DFT results

| Formula | Symmetry | Functional | Maximum integrated spin magnetization within an atomic sphere [Bohr magnetons] |
|---|---|---|---|
| MgMn10N8 | C2/m | r2SCAN meta-GGA | 3.31 |